r²SCAN gives Sn2La4As (space group I-42d) a magnetic Curie temperature of 47 K, a T_MF of 54 K and a Curie–Weiss temperature of 54 K.
r²SCAN gives VCuTe2 (space group P2_1/m) a magnetic Curie temperature of 302 K, a T_MF of 630 K, a Curie–Weiss temperature of 630 K and an energy width of the spin-wave spectrum of 279 meV.
r²SCAN predicts that NiSe4 (space group P2_1/c) has a magnetic Curie temperature of 111 K, a T_MF of 163 K, a Curie–Weiss temperature of 163 K and an energy width of the spin-wave spectrum of 337 meV.
r2SCAN+U gives VYSbO6 (space group Cc) a magnetic Curie temperature of 10 K, a T_MF of 15 K, a Curie–Weiss temperature of 15 K, an energy width of the spin-wave spectrum of 14 meV, a spin-wave stiffness constant D of 30 meV Å² and an exchange stiffness of 0.11 pJ/m.
r2SCAN+U predicts that double perovskite IrNiLa2O6 has a magnetic Curie temperature of 31 K, a T_MF of 59 K, a Curie–Weiss temperature of -44 K, an energy width of the spin-wave spectrum of 45 meV, a spin-wave stiffness constant D of 128 meV Å² and an exchange stiffness of 0.41 pJ/m.
r²SCAN gives ScRh4PdGa2 (space group P4/mmm) a magnetic Curie temperature of 151 K, a T_MF of 189 K, a Curie–Weiss temperature of 186 K and an energy width of the spin-wave spectrum of 568 meV.
r²SCAN predicts that Ni4Ag3SrO12 (space group Im-3) has a magnetic Curie temperature of 477 K, a T_MF of 662 K, a Curie–Weiss temperature of 662 K and an energy width of the spin-wave spectrum of 979 meV.
r²SCAN gives TaV2Co5 (space group I4/mmm) a magnetic Curie temperature of 400 K, a T_MF of 538 K, a Curie–Weiss temperature of 528 K and an energy width of the spin-wave spectrum of 360 meV.
r2SCAN+U gives VSnZnF6 (space group P-31c) a magnetic Curie temperature of 0.90 K, a T_MF of 1.1 K, a Curie–Weiss temperature of 1.1 K, an energy width of the spin-wave spectrum of 0.29 meV, a spin-wave stiffness constant D of 1.5 meV Å² and an exchange stiffness of 0.01 pJ/m.
r²SCAN predicts that Sn2Sc6P (space group P-62m) has a magnetic Curie temperature of 283 K, a T_MF of 429 K, a Curie–Weiss temperature of 423 K and an energy width of the spin-wave spectrum of 547 meV.
r²SCAN predicts that Mn5Ge3B (space group P6_3/mcm) has a magnetic Curie temperature of 971 K, a T_MF of 1690 K, a Curie–Weiss temperature of 1640 K and an energy width of the spin-wave spectrum of 645 meV.
r2SCAN+U+rVV10 predicts that Mn5Ge3Br16 (space group Cm) has a magnetic Curie temperature of 20 K, a T_MF of 48 K, a Curie–Weiss temperature of -34 K and an energy width of the spin-wave spectrum of 6.3 meV.
r2SCAN+rVV10 gives TiCr2Tl2Se6 (space group C2/m) a magnetic Curie temperature of 29 K, a T_MF of 119 K, a Curie–Weiss temperature of 119 K and an energy width of the spin-wave spectrum of 38 meV.
r²SCAN predicts that Sr3FeSn2O9 (space group P-3m1) has a magnetic Curie temperature of 281 K, a T_MF of 461 K, a Curie–Weiss temperature of 461 K and an energy width of the spin-wave spectrum of 92 meV.
r²SCAN gives IrScSr2O6 (space group C2/m) a magnetic Curie temperature of 218 K, a T_MF of 305 K, a Curie–Weiss temperature of 305 K and an energy width of the spin-wave spectrum of 132 meV.
r²SCAN predicts that ScBaSi (space group P4/nmm) has a magnetic Curie temperature of 204 K, a T_MF of 353 K, a Curie–Weiss temperature of 353 K and an energy width of the spin-wave spectrum of 416 meV.
r²SCAN predicts that TiNiRhSn (space group I-4m2) has a magnetic Curie temperature of 241 K, a T_MF of 278 K, a Curie–Weiss temperature of 278 K and an energy width of the spin-wave spectrum of 181 meV.